{"compound": "Rb3P6N11", "space_group": "P4132, No. 213", "method": "r2SCAN meta-GGA", "mean Rb Bader volume [Å3]": 27.7, "mean P Bader volume [Å3]": 3.4, "mean N Bader volume [Å3]": 17.0}
{"compound": "La6Si2PBr3", "space_group": "C2/m", "method": "r2SCAN+rVV10", "mean La Bader volume [Å3]": 25.0, "mean Si Bader volume [Å3]": 35.1, "mean P Bader volume [Å3]": 32.2, "mean Br Bader volume [Å3]": 34.5}
{"compound": "YNbAl", "space_group": "P4/nmm", "method": "r2SCAN meta-GGA", "mean Y Bader volume [Å3]": 18.2, "mean Nb Bader volume [Å3]": 21.4, "mean Al Bader volume [Å3]": 28.6}
{"compound": "UMnSe4", "space_group": "P2/m, No. 10", "method": "r2SCAN+rVV10", "mean Mn Bader volume [Å3]": 11.6, "mean U Bader volume [Å3]": 19.4, "mean Se Bader volume [Å3]": 31.1}
{"compound": "ZnPdZr", "space_group": "Cmcm, No. 63", "method": "r2SCAN meta-GGA", "mean Zr Bader volume [Å3]": 14.4, "mean Pd Bader volume [Å3]": 21.9, "mean Zn Bader volume [Å3]": 15.4}
{"compound": "MnCuSrS3", "space_group": "P21/m, No. 11", "method": "r2SCAN meta-GGA", "mean Sr Bader volume [Å3]": 18.1, "mean Cu Bader volume [Å3]": 11.8, "mean Mn Bader volume [Å3]": 10.8, "mean S Bader volume [Å3]": 24.9}
{"compound": "Ga4YLa2", "space_group": "Immm, No. 71", "method": "r2SCAN meta-GGA", "mean La Bader volume [Å3]": 26.9, "mean Y Bader volume [Å3]": 18.1, "mean Ga Bader volume [Å3]": 25.9}
{"compound": "Sn4Ir2Rh", "space_group": "C2/m, No. 12", "method": "r2SCAN meta-GGA", "mean Rh Bader volume [Å3]": 19.7, "mean Ir Bader volume [Å3]": 22.4, "mean Sn Bader volume [Å3]": 21.0}
{"compound": "C13H9ClOS", "space_group": "P21", "method": "r2SCAN+rVV10", "mean C Bader volume [Å3]": 10.7, "mean H Bader volume [Å3]": 6.1, "mean O Bader volume [Å3]": 18.6, "mean S Bader volume [Å3]": 24.8, "mean Cl Bader volume [Å3]": 28.9}
{"compound": "Ta3MnMg3N8", "space_group": "R-3m, No. 166", "method": "r2SCAN meta-GGA", "mean Mg Bader volume [Å3]": 4.7, "mean Mn Bader volume [Å3]": 7.3, "mean Ta Bader volume [Å3]": 9.8, "mean N Bader volume [Å3]": 13.8}
{"compound": "TaCaSr2O6", "space_group": "P21/c, No. 14", "method": "r2SCAN meta-GGA", "mean Sr Bader volume [Å3]": 16.8, "mean Ca Bader volume [Å3]": 11.2, "mean Ta Bader volume [Å3]": 8.9, "mean O Bader volume [Å3]": 15.0}
{"compound": "ZnCuSe2", "space_group": "P3m1, No. 156", "method": "r2SCAN meta-GGA", "mean Cu Bader volume [Å3]": 14.6, "mean Zn Bader volume [Å3]": 14.3, "mean Se Bader volume [Å3]": 28.4}
{"compound": "GaCuF6", "space_group": "C2/m, No. 12", "method": "r2SCAN+rVV10", "mean Cu Bader volume [Å3]": 7.1, "mean Ga Bader volume [Å3]": 6.5, "mean F Bader volume [Å3]": 12.7}
{"compound": "Sc2YLaSe4", "space_group": "P2/m, No. 10", "method": "r2SCAN meta-GGA", "mean La Bader volume [Å3]": 22.5, "mean Y Bader volume [Å3]": 16.7, "mean Sc Bader volume [Å3]": 11.9, "mean Se Bader volume [Å3]": 30.6}
{"compound": "CaFeNiGe2", "space_group": "I-4m2", "method": "r2SCAN meta-GGA", "mean Ca Bader volume [Å3]": 13.3, "mean Fe Bader volume [Å3]": 13.9, "mean Ni Bader volume [Å3]": 15.0, "mean Ge Bader volume [Å3]": 21.0}
{"compound": "Ag2Au3Zn8", "space_group": "C2/m", "method": "r2SCAN meta-GGA", "mean Ag Bader volume [Å3]": 17.8, "mean Au Bader volume [Å3]": 21.4, "mean Zn Bader volume [Å3]": 13.5}
{"compound": "C14H13N5OZn", "space_group": "P-1, No. 2", "method": "r2SCAN+rVV10", "mean Zn Bader volume [Å3]": 9.2, "mean C Bader volume [Å3]": 10.0, "mean O Bader volume [Å3]": 13.4, "mean N Bader volume [Å3]": 13.3, "mean H Bader volume [Å3]": 6.5}
{"compound": "TiTaMnRh", "space_group": "P4mm", "method": "r2SCAN meta-GGA", "mean Ti Bader volume [Å3]": 9.6, "mean Ta Bader volume [Å3]": 14.4, "mean Mn Bader volume [Å3]": 14.6, "mean Rh Bader volume [Å3]": 19.0}
{"compound": "NiFe3La2", "space_group": "R-3m, No. 166", "method": "r2SCAN meta-GGA", "mean La Bader volume [Å3]": 20.8, "mean Ni Bader volume [Å3]": 16.9, "mean Fe Bader volume [Å3]": 16.1}
{"compound": "PdScAs", "space_group": "Pnma, No. 62", "method": "r2SCAN meta-GGA", "mean Sc Bader volume [Å3]": 11.0, "mean Pd Bader volume [Å3]": 18.7, "mean As Bader volume [Å3]": 21.5}
{"compound": "Ga4Ni2CoY", "space_group": "R-3m, No. 166", "method": "r2SCAN meta-GGA", "mean Y Bader volume [Å3]": 16.5, "mean Co Bader volume [Å3]": 11.8, "mean Ni Bader volume [Å3]": 14.5, "mean Ga Bader volume [Å3]": 15.8}
{"compound": "NaLaNb2O7", "space_group": "I-4m2", "method": "r2SCAN meta-GGA", "mean Na Bader volume [Å3]": 9.8, "mean La Bader volume [Å3]": 17.3, "mean Nb Bader volume [Å3]": 9.3, "mean O Bader volume [Å3]": 15.8}
{"compound": "Sr2Zn2Si", "space_group": "C2/m", "method": "r2SCAN meta-GGA", "mean Sr Bader volume [Å3]": 21.7, "mean Zn Bader volume [Å3]": 28.9, "mean Si Bader volume [Å3]": 32.0}
{"compound": "TiLaP2", "space_group": "R-3m, No. 166", "method": "r2SCAN meta-GGA", "mean La Bader volume [Å3]": 21.1, "mean Ti Bader volume [Å3]": 10.5, "mean P Bader volume [Å3]": 25.6}
{"compound": "C13H14BrNO4", "space_group": "C2, No. 5", "method": "r2SCAN+rVV10", "mean C Bader volume [Å3]": 9.4, "mean H Bader volume [Å3]": 6.1, "mean O Bader volume [Å3]": 17.0, "mean N Bader volume [Å3]": 7.2, "mean Br Bader volume [Å3]": 37.2}
{"compound": "Au4CuMg2Ca", "space_group": "R-3m, No. 166", "method": "r2SCAN meta-GGA", "mean Ca Bader volume [Å3]": 13.8, "mean Mg Bader volume [Å3]": 6.0, "mean Cu Bader volume [Å3]": 12.2, "mean Au Bader volume [Å3]": 28.4}
{"compound": "AuAgCs2Cl6", "space_group": "Fm-3m, No. 225", "method": "r2SCAN+rVV10", "mean Cs Bader volume [Å3]": 34.8, "mean Ag Bader volume [Å3]": 16.4, "mean Au Bader volume [Å3]": 17.6, "mean Cl Bader volume [Å3]": 27.2}
{"compound": "Ta2N", "space_group": "P-31m", "method": "r2SCAN meta-GGA", "mean Ta Bader volume [Å3]": 15.1, "mean N Bader volume [Å3]": 9.6}
{"compound": "AlTi3O", "space_group": "Pm-3m, No. 221", "method": "r2SCAN meta-GGA", "mean Ti Bader volume [Å3]": 12.3, "mean Al Bader volume [Å3]": 22.9, "mean O Bader volume [Å3]": 9.5}
{"compound": "Ti3US8", "space_group": "C2/m, No. 12", "method": "r2SCAN+rVV10", "mean U Bader volume [Å3]": 17.9, "mean Ti Bader volume [Å3]": 9.0, "mean S Bader volume [Å3]": 26.8}
{"compound": "GaHf2Te", "space_group": "Cmcm, No. 63", "method": "r2SCAN+rVV10", "mean Hf Bader volume [Å3]": 16.8, "mean Ga Bader volume [Å3]": 19.2, "mean Te Bader volume [Å3]": 33.3}
{"compound": "YNa2F6", "space_group": "P-62m, No. 189", "method": "r2SCAN meta-GGA", "mean Na Bader volume [Å3]": 8.1, "mean Y Bader volume [Å3]": 11.2, "mean F Bader volume [Å3]": 13.6}